formula & theory & remark & result & observed \\
\hline
Cmcm Ca3VN3(010) on R-3c Cr2O3(0001) & r2SCAN+rVV10 with HSE06 band edges & - & valence band step from Cr$_{2}$O$_{3}$ to Ca$_{3}$VN$_{3}$ 1.91 eV; conduction band step from Cr$_{2}$O$_{3}$ to Ca$_{3}$VN$_{3}$ -0.72 eV & - \\
KLuS$_{2}$(0001)/rhombohedral Al$_{2}$O$_{3}$(0001) stack & r2SCAN+rVV10 with HSE06 band edges & - & valence band step from Al$_{2}$O$_{3}$ to KLuS$_{2}$ 2.35 eV; conduction band step from Al$_{2}$O$_{3}$ to KLuS$_{2}$ -2.57 eV & - \\
AgInS$_{2}$(110)/MgGeAs$_{2}$(110) stack & r2SCAN+rVV10 with HSE06 band edges & not checked against measurements & valence band step from MgGeAs$_{2}$ to AgInS$_{2}$ -0.66 eV; conduction band step from MgGeAs$_{2}$ to AgInS$_{2}$ -0.72 eV & - \\
LaNbO$_{4}$(110)/CaO(100) stack & r2SCAN+rVV10 with HSE06 band edges & - & valence band step from CaO to LaNbO$_{4}$ -0.80 eV; conduction band step from CaO to LaNbO$_{4}$ -0.85 eV & - \\
Mg$_{4}$Ta$_{2}$O$_{9}$(0001)/Fe$_{2}$O$_{3}$(0001) stack & r2SCAN+rVV10 with HSE06 band edges & - & valence band step from Fe$_{2}$O$_{3}$ to Mg$_{4}$Ta$_{2}$O$_{9}$ -1.32 eV; conduction band step from Fe$_{2}$O$_{3}$ to Mg$_{4}$Ta$_{2}$O$_{9}$ 1.12 eV & - \\
Ca$_{3}$Ti$_{2}$O$_{7}$(100)/BaO$_{2}$(001) stack & r2SCAN+rVV10 with HSE06 band edges & - & valence band step from BaO$_{2}$ to Ca$_{3}$Ti$_{2}$O$_{7}$ -0.222 eV; conduction band step from BaO$_{2}$ to Ca$_{3}$Ti$_{2}$O$_{7}$ -0.0464 eV & - \\
F-43m ZnS(110) on Fd-3m Si(110), fit 2 & r2SCAN+rVV10 with dielectric-dependent hybrid r2SCAN band edges & this method missed its lab check & valence band step from Si to ZnS -2.07 eV; conduction band step from Si to ZnS 0.78 eV & the interface of Si with ZnS: valence band offset 1.7 eV (in size, (001) face, Si(001) substrate) \\
Pnma Sb2Se3(100) on F-43m GaP(100) & r2SCAN+rVV10 with HSE06 band edges & - & valence band step from GaP to Sb$_{2}$Se$_{3}$ -0.705 eV; conduction band step from GaP to Sb$_{2}$Se$_{3}$ -1.58 eV & - \\
SrCO$_{3}$(100)/SrCaSi(001) stack & r2SCAN+rVV10 with HSE06 band edges & - & valence band step from SrCaSi to SrCO$_{3}$ -4.62 eV; conduction band step from SrCaSi to SrCO$_{3}$ 0.94 eV & - \\
FeSi(100)/SnO$_{2}$(100) stack & r2SCAN+rVV10 with HSE06 band edges & - & valence band step from SnO$_{2}$ to FeSi 2.48 eV; conduction band step from SnO$_{2}$ to FeSi 1.08 eV & - \\
P21/m ZrS3(001) on Ia-3 Sc2O3(110) & r2SCAN+rVV10 with HSE06 band edges & - & valence band step from Sc$_{2}$O$_{3}$ to ZrS$_{3}$ -0.133 eV; conduction band step from Sc$_{2}$O$_{3}$ to ZrS$_{3}$ -3.85 eV & - \\
PbF$_{2}$(110)/Sr$_{3}$GeO(100) stack & r2SCAN+rVV10 with HSE06 band edges & - & valence band step from Sr$_{3}$GeO to PbF$_{2}$ -4.52 eV; conduction band step from Sr$_{3}$GeO to PbF$_{2}$ 0.251 eV & - \\
AlP(100)/BaCO$_{3}$(101) stack & r2SCAN+rVV10 with HSE06 band edges & - & valence band step from BaCO$_{3}$ to AlP 3.35 eV; conduction band step from BaCO$_{3}$ to AlP -0.65 eV & - \\
OsP$_{2}$(010)/Li$_{2}$Te(111) stack & r2SCAN+rVV10 with HSE06 band edges & - & valence band step from Li$_{2}$Te to OsP$_{2}$ -0.0150 eV; conduction band step from Li$_{2}$Te to OsP$_{2}$ -1.56 eV & - \\
CuCl(110)/Ga$_{2}$AsP(100) [zincblende (110)] stack, lattice match 3 & r2SCAN+rVV10 with dielectric-dependent hybrid r2SCAN band edges & this method missed its lab check & valence band step from Ga$_{2}$AsP to CuCl -0.53 eV; conduction band step from Ga$_{2}$AsP to CuCl 0.67 eV & - \\
P-4m2 AlInP2(112) [zincblende (110)] on I-42d CuInS2(110), fit 2 & HSE06 hybrid DFT & not checked against measurements & valence band step from CuInS$_{2}$ to AlInP$_{2}$ -0.02 eV; conduction band step from CuInS$_{2}$ to AlInP$_{2}$ 0.97 eV & - \\
P4mm BaTiO3(100) on Pm-3m BaSnO3(100) & r2SCAN+rVV10 with HSE06 band edges & - & valence band step from BaSnO$_{3}$ to BaTiO$_{3}$ 0.325 eV; conduction band step from BaSnO$_{3}$ to BaTiO$_{3}$ 1.02 eV & - \\
R-3m CdCN2(01-12) on P63mc CdS(10-10) & r2SCAN+rVV10 with HSE06 band edges & - & valence band step from CdS to CdCN$_{2}$ 0.25 eV; conduction band step from CdS to CdCN$_{2}$ 1.66 eV & - \\
CaF$_{2}$(110)/HoAuSn(110) stack & r2SCAN+rVV10 with HSE06 band edges & 4f levels left out & valence band step from HoAuSn to CaF$_{2}$ -6.60 eV; conduction band step from HoAuSn to CaF$_{2}$ 2.86 eV & - \\
PdS(001)/TeO$_{2}$(101) stack & r2SCAN+rVV10 with HSE06 band edges & - & valence band step from TeO$_{2}$ to PdS 1.87 eV; conduction band step from TeO$_{2}$ to PdS -1.37 eV & - \\
Bi$_{2}$O$_{2}$S(110)/Ba$_{2}$PbO$_{4}$(112) stack & r2SCAN+rVV10 with HSE06 band edges & - & valence band step from Ba$_{2}$PbO$_{4}$ to Bi$_{2}$O$_{2}$S 1.34 eV & - \\
FeP$_{2}$(010)/MgO$_{2}$H$_{2}$(0001) stack & r2SCAN+rVV10 with HSE06 band edges & - & valence band step from MgO$_{2}$H$_{2}$ to FeP$_{2}$ -0.28 eV; conduction band step from MgO$_{2}$H$_{2}$ to FeP$_{2}$ -5.20 eV & - \\
AlP(110)/RbNdS$_{2}$(10$\bar{1}$1) stack & r2SCAN+rVV10 with HSE06 band edges & 4f levels left out & valence band step from RbNdS$_{2}$ to AlP 0.786 eV; conduction band step from RbNdS$_{2}$ to AlP -0.0246 eV & - \\
P63/mmc BaNiO3(10-10) on P3121 Te(10-10) & r2SCAN+rVV10 with HSE06 band edges & - & valence band step from Te to BaNiO$_{3}$ -1.61 eV; conduction band step from Te to BaNiO$_{3}$ 1.18 eV & - \\
SnO(001)/BiInO$_{3}$(110) stack & r2SCAN+rVV10 with HSE06 band edges & - & valence band step from BiInO$_{3}$ to SnO 1.38 eV & - \\
ScAl$_{3}$N$_{4}$(010) [wurtzite (11-20)]/ZrCl$_{2}$(0001) stack & r2SCAN+rVV10 with HSE06 band edges & - & valence band step from ZrCl$_{2}$ to ScAl$_{3}$N$_{4}$ -1.57 eV; conduction band step from ZrCl$_{2}$ to ScAl$_{3}$N$_{4}$ 2.10 eV & - \\
AlGaAs$_{2}$(100) [zincblende (110)]/ScAlN$_{2}$(110) [wurtzite (10-10)] stack & r2SCAN+rVV10 with HSE06 band edges & - & valence band step from ScAlN$_{2}$ to AlGaAs$_{2}$ 1.42 eV; conduction band step from ScAlN$_{2}$ to AlGaAs$_{2}$ -1.04 eV & - \\
Lu$_{2}$Ti$_{2}$O$_{7}$(110)/cubic HfO$_{2}$(110) stack & r2SCAN+rVV10 with HSE06 band edges & - & valence band step from HfO$_{2}$ to Lu$_{2}$Ti$_{2}$O$_{7}$ -0.78 eV; conduction band step from HfO$_{2}$ to Lu$_{2}$Ti$_{2}$O$_{7}$ -1.94 eV & - \\
Ca$_{2}$SnO$_{4}$(101)/Si(110) stack, lattice match 2 & r2SCAN+rVV10 with HSE06 band edges & - & valence band step from Si to Ca$_{2}$SnO$_{4}$ -2.80 eV; conduction band step from Si to Ca$_{2}$SnO$_{4}$ 0.562 eV & - \\
BaMg$_{2}$Bi$_{2}$(0001)/SrCl$_{2}$(111) stack & r2SCAN+rVV10 with HSE06 band edges & - & valence band step from SrCl$_{2}$ to BaMg$_{2}$Bi$_{2}$ 4.66 eV; conduction band step from SrCl$_{2}$ to BaMg$_{2}$Bi$_{2}$ -1.42 eV & - \\
R3m InSe(0001) on Pnma YF3(101) & r2SCAN+rVV10 with HSE06 band edges & - & valence band step from YF$_{3}$ to InSe 4.92 eV; conduction band step from YF$_{3}$ to InSe -4.27 eV & - \\
RbF(100)/ScNiSb(100) stack & r2SCAN+rVV10 with HSE06 band edges & - & valence band step from ScNiSb to RbF -5.81 eV; conduction band step from ScNiSb to RbF 1.57 eV & - \\